At the N12-SX level, the (001) surface of KBr3 (P-1) (7.0 Å film) shows a CBM depth below vacuum of 3.5 eV.